junction between GaAs$_{0.9375}$P$_{0.0625}$ and AlAs, pseudomorphic on GaAs$_{0.1875}$P$_{0.8125}$(001) | HSE06 + spin-orbit coupling | band offset CBM(AlAs) − CBM(GaAs$_{0.9375}$P$_{0.0625}$) -0.411 eV | band offset VBM(GaAs$_{0.9375}$P$_{0.0625}$) − VBM(AlAs) 0.580 eV | theoretical band gap E$_{g}$ of GaAs$_{0.9375}$P$_{0.0625}$ 1.52 eV | theoretical band gap E$_{g}$ of AlAs 1.69 eV
intermetallic NiPd$_{2}$Zn$_{3}$ (space group P4/mmm) | DFT-r2SCAN | plasma energy ħω_p along a 5.9 eV | Drude plasma energy ħω_p in the c direction 7.5 eV
HfVCrC (space group P4/nmm), double counting: fixed, bands: pbesol, kelvin: 600 | PBEsol+DMFT at 600 K with a fixed double counting, paramagnetic | E$_{g}$ (DMFT, paramagnetic) 0.0 eV | effective mass enhancement from dynamical mean-field theory 1.40 | γ$_{DMFT}$ per f.u. 13.7 mJ/(mol K²) | DMFT long-time local moment along one axis in the paramagnetic state, maximum over sites 0.63 Bohr magnetons | maximum DMFT instantaneous local moment √⟨m_z²⟩ 2.16 Bohr magnetons
Y5Ru4Pt (space group P4/mmm) | DFT-r2SCAN | density of states at the Fermi level with spin-orbit coupling 0.48 per eV per atom | E$_{coh}$ with spin-orbit coupling 5.50 eV/atom
Hg$_{8}$S$_{6}$SeTe (space group Pm) | DFT-PBEsol | frequency of the lowest Γ-point optical mode (negative values denote imaginary frequencies) 19.65 cm⁻¹
Co$_{4}$O$_{10}$PV (space group C2) | r²SCAN+U | largest altermagnetic splitting between spin-up and spin-down bands 0.33 eV | average altermagnetic spin splitting 0.080 eV | energy of the lowest non-altermagnetic order relative to the lowest altermagnetic order 20.3 meV per magnetic atom
bismuth beryllium fluoride (BiBeF$_{5}$) (space group C2/c) | DFT-r2SCAN | 6s-projected electron count per Bi site in the occupied bands 1.9 | Bi 6s-band center vs. VBM (occupied states) -7.26 eV | 6p-projected electron count per Bi site in the occupied bands 0.9 | Bi 6p-band center vs. VBM (occupied states) -4.55 eV | 2p-projected electron count per F site in the occupied bands 5.6 | F 2p-band center vs. VBM (occupied states) -3.07 eV
R$\bar{3}$m B$_{6}$O (0001) with a Fm$\bar{3}$m Li$_{2}$O (111) overlayer | r²SCAN+rVV10 | separation work 0.489 J/m^2 | shortest interfacial contact distance 2.39 Å | interfacial dipole energy -1.62 eV
wurtzite SeZn, Se$_\text{Zn}$ defect | r²SCAN with HSE06 band edges | (2-/1-) double acceptor level above the valence band 1.85 eV | (2-/1-) double acceptor level below the conduction band 0.60 eV
barium calcium indium arsenide (Ba$_{2}$CaIn$_{2}$As$_{4}$) (space group C2/m) | r²SCAN + spin-orbit coupling (remark: The undoped crystal's own electrons and holes change the coefficient by 10 μV/K or more up to 10¹⁹ per cm³ at 600 K and up to 10¹⁹ at 900 K, and the second set's often at heavier doping and lower temperature too. Those values, of which some even have their sign reversed, hang on the gap, and on giving electrons and holes the same relaxation time. r2SCAN usually makes a gap too narrow. HSE06 gives these bands a gap of 0.76 eV) | S (undoped, τ ∝ 1/DOS, 300 K) -774 μV K⁻¹ | S (undoped, τ ∝ 1/DOS, 600 K) -389 μV K⁻¹ | S (undoped, τ ∝ 1/DOS, 900 K) -261 μV K⁻¹
thallium calcium cadmium fluoride (Tl$_{2}$CaCdF$_{6}$) (space group P4/mmm) | DFT-r2SCAN | m$_{e}$* 0.54 mₑ
Al$_{2}$CaO$_{7}$Sb$_{2}$ (space group R32) | DFT-r2SCAN | average Bader volume per Ca atom 13.1 Å3 | average Bader volume per Al atom 3.5 Å3 | average Bader volume per Sb atom 21.5 Å3 | average Bader volume per O atom 17.0 Å3
chromium technetium carbide (Cr$_{3}$Tc$_{2}$C$_{4}$) (space group R3m), (01$\bar{1}$2) facet, no spin | DFT-r2SCAN | surface energy per unit area 3.25 J/m^2
Pm$\bar{3}$m ScPd$_{3}$ (110)/F$\bar{4}$3m BeTe (110) interface | r²SCAN+rVV10 with HSE06 band edges (remark: this method failed a lab check: a barrier's change between two metals on one substrate) | electron Schottky barrier 1.39 eV | hole Schottky barrier 0.995 eV
intermetallic HoRhIn (space group P$\bar{6}$2m) | DFT-r2SCAN | ε$_{1}$ at 633 nm -0.18 | Im(ε) at 633 nm 13
AuGa on 4H-SiC(000-1) | DFT-r2SCAN | interfacial energy 1.57 J/m^2